{"compound": "Ag2HgSiTeS3", "space_group": "Cm", "method": "r2SCAN+rVV10", "electron mass (at 12° from a) [m_e]": 0.19, "electron mass (along b) [m_e]": 0.20, "electron mass (at 12° from the normal to the ab plane) [m_e]": 0.24}
{"compound": "Mo2AgEuO8", "space_group": "I-4", "method": "DFT-r2SCAN", "electron mass (in the ab plane) [m_e]": 24}
{"compound": "clinopyroxene magnesium metagermanate", "method": "DFT-r2SCAN", "electron mass (at 5° from c) [m_e]": 0.37, "electron mass (at 5° from the normal to the bc plane) [m_e]": 0.39, "electron mass (along b) [m_e]": 0.41}
{"compound": "C6H18Cl2O6P2Pd", "space_group": "Cc", "method": "r2SCAN+rVV10", "electron mass (at 12° from [101]) [m_e]": 7.5, "electron mass (along b) [m_e]": 18, "electron mass (at 25° from [10−1]) [m_e]": 25}